Simulation summary

compound, space group, method, "electrons per atom (filled shells, Y 4d)", "band centre from the Fermi level (filled shells, Y 4d) [eV]", "electrons per atom (filled shells, Co 3d)", "band centre from the Fermi level (filled shells, Co 3d) [eV]", "electrons per atom (filled shells, Pt 5d)", "band centre from the Fermi level (filled shells, Pt 5d) [eV]"
orthorhombic Y2CoPtAl4, Amm2, r2SCAN, 2.1, -2.25, 8.0, -1.37, 9.0, -4.27